First-principles data

[PBEsol, harmonic] MgHg2Se3 (Imm2): upper bound over lower bound of the lowest phononic bandgap from DFT-PBEsol (taken as 1 without a gap) = 1.47, PBEsol zero-point energy = 23.9 meV/atom, PBEsol vibrational entropy S_vib at 298 K = 271.8 J/(mol K)
[PBEsol, harmonic] Zr5Sb3As (P63/mcm, No. 193), element: Sb: upper bound over lower bound of the lowest phononic bandgap from DFT-PBEsol (taken as 1 without a gap) = 1, PBEsol zero-point energy = 28.5 meV/atom, PBEsol vibrational entropy S_vib at 298 K = 313.2 J/(mol K), Sb-projected mean phonon frequency from PBEsol = 137 cm^-1, average force constant of the Sb atoms from DFT-PBEsol = 149 N/m, PBEsol rms displacement of Sb along one axis at 0 K = 0.0339 Å
[PBEsol, harmonic] LaTiSbO6 (P312, No. 149): upper bound over lower bound of the lowest phononic bandgap from DFT-PBEsol (taken as 1 without a gap) = 1.05, PBEsol zero-point energy = 65.2 meV/atom, PBEsol vibrational entropy S_vib at 298 K = 182.7 J/(mol K)
[PBEsol, harmonic] orthorhombic CaTiO3 (Pnma): upper bound over lower bound of the lowest phononic bandgap from DFT-PBEsol (taken as 1 without a gap) = 1.32, PBEsol zero-point energy = 62.9 meV/atom, PBEsol vibrational entropy S_vib at 298 K = 96.5 J/(mol K); vs lab value: standard entropy = 22.4 cal/(mol K) (perovskite, 298.15 K)